Q: What does HSE06+D3(BJ) give for Pt₄SnS₁₀ (C2/m) (under an applied pressure of 6 GPa)?
A: The computed band gap Eg is 0.59 eV.

Q: What does PBEsol give for Li₂K₂SeTe (P4mm) (uniaxially strained by +2.4% along [110], zero transverse strain)?
A: The computed band gap Eg is 2.31 eV.

Q: What does HSE06 give for InZnBiOF₆ (P2₁/c)?
A: The computed band gap Eg is 3.49 eV.

Task: estimate the HSE06 result for a random substitutional alloy of WSe₀.₇₅S₁.₂₅ (P6₃/mmc).
Answer: computed band gap Eg 1.54 eV

Task: estimate the r2SCAN+rVV10 result for Rb2AgCuCl6 (I4/mmm).
Answer: computed band gap Eg 0.00 eV

Q: What does HSE06 give for Hg₃CaF₈ (Pm-3m)?
A: The computed band gap Eg is 3.71 eV.

Task: estimate the r2SCAN result for NbZrO₄ (R-3m) (uniaxially strained by +2% along [0001], zero transverse strain).
Answer: computed band gap Eg 0.00 eV

Q: What does HSE03 give for Li₄BaSb₂ (R-3m) (shear strain of +6.75% between the [0001] and [11-20] directions)?
A: The computed band gap Eg is 0.75 eV.

Q: What does HSE06 give for NbVW (Imma)?
A: The computed band gap Eg is 0.00 eV.

Q: What does HSE06 give for a random substitutional alloy of HgS₀.₇₄₃Te₀.₂₅₇ (F-43m)?
A: The computed band gap Eg is 0.17 eV.

Q: What does G0W0 with spin-orbit coupling give for VK₃Se₄ (I-42m)?
A: The computed band gap Eg is 3.15 eV.

Task: estimate the HSE06 result for C₆H₁₆F₆N₂OTi (P-1).
Answer: computed band gap Eg 6.19 eV

Task: estimate the PBEsol result for the (11-20) surface of Sc₂PBi (R3m) (film thickness 5.6 Å).
Answer: computed band gap Eg 0.00 eV

Q: What does r2SCAN give for Ga5AlP2As4 (Pmm2) (+5.4% shear strain between [010] and [001])?
A: The computed band gap Eg is 1.13 eV.

Q: What does HSE06 give for AuSbAs (P3m1)?
A: The computed band gap Eg is 0.00 eV.

Task: estimate the HSE06 result for Sr6GaN5 (P63/mcm).
Answer: computed band gap Eg 1.16 eV

Q: What does QSGW with the vertex give for forsterite (Mg₂SiO₄) (Pnma) (at the r2SCAN geometry)?
A: The computed band gap Eg is 9.48 eV.
When it is measured, the band gap is 7.8 eV (forsterite).

Task: estimate the HSE06 result for YbI₂ (Pnma) (at the lattice parameters of EuI₂).
Answer: computed band gap Eg 3.33 eV

Q: What does r2SCAN give for Sn₂Ba₃O₇ (I4/mmm)?
A: The computed band gap Eg is 2.58 eV.

Task: estimate the DD-PBE0 result for Zn₂HgTe₃ (P3m1) (shear strain of +3.6% between the [1-100] and [11-20] directions).
Answer: computed band gap Eg 0.68 eV

Q: What does r2SCAN+rVV10 give for Hf₂InS₄ (P2/m)?
A: The computed band gap Eg is 0.00 eV.

Task: estimate the HSE06 result for CaK₂RbI₅ (Immm).
Answer: computed band gap Eg 4.26 eV

Q: What does HSE06 give for Be₈MoMg₇Si₁₆P₃₂ (I-4)?
A: The computed band gap Eg is 1.02 eV.

Q: What does HISS give for In₅ZnPd₆ (C2/m)?
A: The computed band gap Eg is 0.00 eV.

Task: estimate the HSE06 result for AlAu₃ (Pmmn).
Answer: computed band gap Eg 0.00 eV

Q: What does HSE06 give for PaSc₂Na₃Se₆ (C2/m)?
A: The computed band gap Eg is 0.00 eV.

Q: What does r2SCAN+rVV10 give for Sc4GeSe3 (Pm-3m)?
A: The computed band gap Eg is 0.00 eV.

Task: estimate the HSE06 result for half-Heusler BiRhZr.
Answer: computed band gap Eg 1.34 eV

Task: estimate the r2SCAN+rVV10 result for TiBa₂S₄ (Pnma).
Answer: computed band gap Eg 2.40 eV

Q: What does r2SCAN+rVV10 give for CsTbMgTe3 (Cmcm) (remark: 4f levels left out)?
A: The computed band gap Eg is 1.97 eV.

Task: estimate the HSE06 result for SbPS4 (P21/m).
Answer: computed band gap Eg 2.01 eV

Task: estimate the HSE06 result for ThVN3 (Pm-3m).
Answer: computed band gap Eg 0.00 eV